Calculated properties

Task: estimate the DFT (r2SCAN) result for PbZnP₂O₇ (space group P2₁/c).
Answer: low-frequency dielectric constant 12.9